We ran r2SCAN+rVV10 on SrLa5Se8 in I-4 (remark: metallic, and in good metals electrons carry most of the heat) and found that its B/G is 2.05, its longitudinal elastic wave velocity (v<sub>l</sub>) is 4.19 km/s, its v<sub>t</sub> is 2.28 km/s, its Debye velocity is 2.54 km/s, its characteristic Debye temperature Θ is 253 K and its lower limit of lattice thermal conductivity is 0.54 W/mK. We ran r2SCAN on BaTa2O6 in C2/m and found that its B/G is 2.07, its longitudinal elastic wave velocity (v<sub>l</sub>) is 4.71 km/s, its v<sub>t</sub> is 2.55 km/s, its Debye velocity is 2.85 km/s, its characteristic Debye temperature Θ is 339 K and its lower limit of lattice thermal conductivity is 0.87 W/mK. When RbSbF6 in R-3 is calculated with r2SCAN, the B/G is 1.73, the longitudinal elastic wave velocity (v<sub>l</sub>) is 2.74 km/s, the v<sub>t</sub> is 1.56 km/s, the Debye velocity is 1.74 km/s, the characteristic Debye temperature Θ is 205 K and the lower limit of lattice thermal conductivity is 0.51 W/mK. We ran r2SCAN on Pd<sub>5</sub>AuP in P4/mmm (remark: metallic, and in good metals electrons carry most of the heat) and found that its B/G is 3.45, its longitudinal elastic wave velocity (v<sub>l</sub>) is 4.53 km/s, its v<sub>t</sub> is 2.07 km/s, its Debye velocity is 2.33 km/s, its characteristic Debye temperature Θ is 279 K and its lower limit of lattice thermal conductivity is 0.78 W/mK. We ran r2SCAN on Zr<sub>5</sub>Rh<sub>4</sub>Zn in P4/mmm (remark: metallic, and in good metals electrons carry most of the heat) and found that its B/G is 4.05, its longitudinal elastic wave velocity (v<sub>l</sub>) is 4.93 km/s, its v<sub>t</sub> is 2.12 km/s, its Debye velocity is 2.40 km/s, its characteristic Debye temperature Θ is 274 K and its lower limit of lattice thermal conductivity is 0.75 W/mK. When La<sub>6</sub>Ir<sub>2</sub>PtAu<sub>3</sub> in C2/m is calculated with r2SCAN (remark: metallic, and in good metals electrons carry most of the heat), the B/G is 2.57, the longitudinal elastic wave velocity (v<sub>l</sub>) is 3.20 km/s, the v<sub>t</sub> is 1.62 km/s, the Debye velocity is 1.82 km/s, the characteristic Debye temperature Θ is 178 K and the lower limit of lattice thermal conductivity is 0.39 W/mK. When Ga2AlTe3 in C2/m is calculated with r2SCAN+rVV10, the B/G is 1.64, the longitudinal elastic wave velocity (v<sub>l</sub>) is 2.89 km/s, the v<sub>t</sub> is 1.68 km/s, the Debye velocity is 1.86 km/s, the characteristic Debye temperature Θ is 177 K and the lower limit of lattice thermal conductivity is 0.35 W/mK. We ran r2SCAN on Gd<sub>2</sub>OSeF<sub>2</sub> in P6<sub>3</sub>/m and found that its B/G is 1.84, its longitudinal elastic wave velocity (v<sub>l</sub>) is 4.65 km/s, its v<sub>t</sub> is 2.61 km/s, its Debye velocity is 2.91 km/s, its characteristic Debye temperature Θ is 339 K and its lower limit of lattice thermal conductivity is 0.84 W/mK. When MgPd<sub>4</sub>Zn<sub>3</sub> in P4/mmm is calculated with r2SCAN (remark: metallic, and in good metals electrons carry most of the heat), the B/G is 2.55, the longitudinal elastic wave velocity (v<sub>l</sub>) is 4.82 km/s, the v<sub>t</sub> is 2.45 km/s, the Debye velocity is 2.74 km/s, the characteristic Debye temperature Θ is 337 K and the lower limit of lattice thermal conductivity is 0.92 W/mK. When AgPtTeO<sub>6</sub> in C2/c is calculated with r2SCAN, the B/G is 2.68, the longitudinal elastic wave velocity (v<sub>l</sub>) is 4.62 km/s, the v<sub>t</sub> is 2.31 km/s, the Debye velocity is 2.59 km/s, the characteristic Debye temperature Θ is 331 K and the lower limit of lattice thermal conductivity is 0.95 W/mK. We ran r2SCAN on Y2ZrS5 in Pnma and found that its B/G is 1.87, its longitudinal elastic wave velocity (v<sub>l</sub>) is 5.94 km/s, its v<sub>t</sub> is 3.32 km/s, its Debye velocity is 3.69 km/s, its characteristic Debye temperature Θ is 402 K and its lower limit of lattice thermal conductivity is 0.94 W/mK. We ran r2SCAN on La<sub>2</sub>CuPN in P2<sub>1</sub>/m (remark: metallic, and in good metals electrons carry most of the heat) and found that its B/G is 1.95, its longitudinal elastic wave velocity (v<sub>l</sub>) is 5.07 km/s, its v<sub>t</sub> is 2.79 km/s, its Debye velocity is 3.11 km/s, its characteristic Debye temperature Θ is 341 K and its lower limit of lattice thermal conductivity is 0.80 W/mK. We ran r2SCAN on Nb<sub>6</sub>MoMn in I4/mmm (remark: metallic, and in good metals electrons carry most of the heat) and found that its B/G is 3.05, its longitudinal elastic wave velocity (v<sub>l</sub>) is 5.21 km/s, its v<sub>t</sub> is 2.49 km/s, its Debye velocity is 2.80 km/s, its characteristic Debye temperature Θ is 324 K and its lower limit of lattice thermal conductivity is 0.86 W/mK. We ran r2SCAN+rVV10 on Y<sub>8</sub>SiTe<sub>3</sub>Se<sub>3</sub> in R-3m (remark: metallic, and in good metals electrons carry most of the heat) and found that its B/G is 1.71, its longitudinal elastic wave velocity (v<sub>l</sub>) is 4.62 km/s, its v<sub>t</sub> is 2.64 km/s, its Debye velocity is 2.94 km/s, its characteristic Debye temperature Θ is 290 K and its lower limit of lattice thermal conductivity is 0.60 W/mK. When ZrAg<sub>3</sub> in Pmmn is calculated with r2SCAN (remark: metallic, and in good metals electrons carry most of the heat), the B/G is 3.18, the longitudinal elastic wave velocity (v<sub>l</sub>) is 4.24 km/s, the v<sub>t</sub> is 2.00 km/s, the Debye velocity is 2.25 km/s, the characteristic Debye temperature Θ is 254 K and the lower limit of lattice thermal conductivity is 0.66 W/mK. When Sn<sub>4</sub>Se<sub>5</sub>S in C2/m is calculated with r2SCAN+rVV10 (remark: metallic, and in good metals electrons carry most of the heat), the B/G is 1.92, the longitudinal elastic wave velocity (v<sub>l</sub>) is 3.27 km/s, the v<sub>t</sub> is 1.81 km/s, the Debye velocity is 2.02 km/s, the characteristic Debye temperature Θ is 201 K and the lower limit of lattice thermal conductivity is 0.43 W/mK. We ran r2SCAN on Sr<sub>2</sub>ScOsO<sub>6</sub> in P2<sub>1</sub>/c and found that its B/G is 2.04, its longitudinal elastic wave velocity (v<sub>l</sub>) is 6.51 km/s, its v<sub>t</sub> is 3.54 km/s, its Debye velocity is 3.95 km/s, its characteristic Debye temperature Θ is 503 K and its lower limit of lattice thermal conductivity is 1.4 W/mK. When SrCuPS<sub>4</sub> in I-4 is calculated with r2SCAN+rVV10, the B/G is 2.83, the longitudinal elastic wave velocity (v<sub>l</sub>) is 4.10 km/s, the v<sub>t</sub> is 2.01 km/s, the Debye velocity is 2.26 km/s, the characteristic Debye temperature Θ is 233 K and the lower limit of lattice thermal conductivity is 0.54 W/mK. We ran r2SCAN+U on SrFeTeO<sub>6</sub> in C2 and found that its B/G is 2.20, its longitudinal elastic wave velocity (v<sub>l</sub>) is 5.67 km/s, its v<sub>t</sub> is 3.02 km/s, its Debye velocity is 3.37 km/s, its characteristic Debye temperature Θ is 419 K and its lower limit of lattice thermal conductivity is 1.1 W/mK. When Ca<sub>6</sub>ZnGa<sub>5</sub> in Cmmm is calculated with r2SCAN (remark: metallic, and in good metals electrons carry most of the heat), the B/G is 1.40, the longitudinal elastic wave velocity (v<sub>l</sub>) is 4.66 km/s, the v<sub>t</sub> is 2.82 km/s, the Debye velocity is 3.11 km/s, the characteristic Debye temperature Θ is 320 K and the lower limit of lattice thermal conductivity is 0.68 W/mK. When BiTiRuO6 in P312 is calculated with r2SCAN, the B/G is 2.22, the longitudinal elastic wave velocity (v<sub>l</sub>) is 5.99 km/s, the v<sub>t</sub> is 3.18 km/s, the Debye velocity is 3.55 km/s, the characteristic Debye temperature Θ is 454 K and the lower limit of lattice thermal conductivity is 1.3 W/mK. We ran r2SCAN on CuV<sub>2</sub>S<sub>4</sub> in F-43m and found that its B/G is 2.42, its longitudinal elastic wave velocity (v<sub>l</sub>) is 6.22 km/s, its v<sub>t</sub> is 3.21 km/s, its Debye velocity is 3.59 km/s, its characteristic Debye temperature Θ is 416 K and its lower limit of lattice thermal conductivity is 1.1 W/mK. We ran r2SCAN on RbNaZn<sub>2</sub>P<sub>2</sub> in P-3m1 and found that its B/G is 1.41, its longitudinal elastic wave velocity (v<sub>l</sub>) is 4.77 km/s, its v<sub>t</sub> is 2.88 km/s, its Debye velocity is 3.18 km/s, its characteristic Debye temperature Θ is 334 K and its lower limit of lattice thermal conductivity is 0.73 W/mK. We ran r2SCAN on Sr<sub>2</sub>LaGa<sub>11</sub>O<sub>20</sub> in Cm and found that its B/G is 2.21, its longitudinal elastic wave velocity (v<sub>l</sub>) is 5.89 km/s, its v<sub>t</sub> is 3.13 km/s, its Debye velocity is 3.50 km/s, its characteristic Debye temperature Θ is 447 K and its lower limit of lattice thermal conductivity is 1.2 W/mK. We ran r2SCAN on Sr2ScZrO6 in P21/c and found that its B/G is 2.07, its longitudinal elastic wave velocity (v<sub>l</sub>) is 6.84 km/s, its v<sub>t</sub> is 3.71 km/s, its Debye velocity is 4.14 km/s, its characteristic Debye temperature Θ is 514 K and its lower limit of lattice thermal conductivity is 1.4 W/mK. When CaLaY<sub>2</sub>Bi<sub>4</sub> in P2/m is calculated with r2SCAN+rVV10 (remark: metallic, and in good metals electrons carry most of the heat), the B/G is 2.33, the longitudinal elastic wave velocity (v<sub>l</sub>) is 3.29 km/s, the v<sub>t</sub> is 1.72 km/s, the Debye velocity is 1.92 km/s, the characteristic Debye temperature Θ is 178 K and the lower limit of lattice thermal conductivity is 0.36 W/mK. When Y<sub>2</sub>CoIrAl in Imm2 is calculated with r2SCAN (remark: metallic, and in good metals electrons carry most of the heat), the B/G is 2.64, the longitudinal elastic wave velocity (v<sub>l</sub>) is 4.55 km/s, the v<sub>t</sub> is 2.29 km/s, the Debye velocity is 2.56 km/s, the characteristic Debye temperature Θ is 283 K and the lower limit of lattice thermal conductivity is 0.70 W/mK. When Sc<sub>4</sub>Ni<sub>2</sub>Zn in R-3m is calculated with r2SCAN (remark: metallic, and in good metals electrons carry most of the heat), the B/G is 3.06, the longitudinal elastic wave velocity (v<sub>l</sub>) is 5.09 km/s, the v<sub>t</sub> is 2.43 km/s, the Debye velocity is 2.73 km/s, the characteristic Debye temperature Θ is 310 K and the lower limit of lattice thermal conductivity is 0.80 W/mK. When Cr4GeSiC2 in P-6m2 is calculated with r2SCAN (remark: metallic, and in good metals electrons carry most of the heat), the B/G is 1.66, the longitudinal elastic wave velocity (v<sub>l</sub>) is 6.39 km/s, the v<sub>t</sub> is 3.70 km/s, the Debye velocity is 4.10 km/s, the characteristic Debye temperature Θ is 544 K and the lower limit of lattice thermal conductivity is 1.5 W/mK. We ran r2SCAN+rVV10 on Ba<sub>2</sub>CaTe<sub>3</sub> in P-3m1 and found that its B/G is 1.72, its longitudinal elastic wave velocity (v<sub>l</sub>) is 3.55 km/s, its v<sub>t</sub> is 2.03 km/s, its Debye velocity is 2.26 km/s, its characteristic Debye temperature Θ is 198 K and its lower limit of lattice thermal conductivity is 0.37 W/mK. When GaAlO<sub>2</sub> in R-3m is calculated with r2SCAN, the B/G is 1.33, the longitudinal elastic wave velocity (v<sub>l</sub>) is 8.27 km/s, the v<sub>t</sub> is 5.07 km/s, the Debye velocity is 5.60 km/s, the characteristic Debye temperature Θ is 766 K and the lower limit of lattice thermal conductivity is 2.2 W/mK. We ran r2SCAN on Mo3IrB3 in Cmcm (remark: metallic, and in good metals electrons carry most of the heat) and found that its B/G is 1.85, its longitudinal elastic wave velocity (v<sub>l</sub>) is 7.10 km/s, its v<sub>t</sub> is 3.98 km/s, its Debye velocity is 4.43 km/s, its characteristic Debye temperature Θ is 593 K and its lower limit of lattice thermal conductivity is 1.7 W/mK.